First-principles data

With DFT-r2SCAN, we obtain for rhombohedral Zn3In2O6 (R3m, no. 160) an electron effective mass for density of states calculations of 0.20 m0, a CB effective density of states at 300 K of 2.2e+18 cm^-3, an energy offset of the second conduction band from the first of 1.60 eV, an effective mass of holes of 2.3 m0, a hole DOS effective mass of 4.2 m0 and an effective valence band density of states (300 K) of 2.1e+20 cm^-3. Calculations on monoclinic Na2MnRh2S6 (C2/m, no. 12) with DFT-r2SCAN yield an electron effective mass for density of states calculations of 7.7 m0, a CB effective density of states at 300 K of 5.3e+20 cm^-3, a separation between the lowest conduction band and the next one of the same spin of 0.09 eV, an effective mass of holes of 1.3 m0, a hole DOS effective mass of 1.5 m0 and an effective valence band density of states (300 K) of 4.6e+19 cm^-3.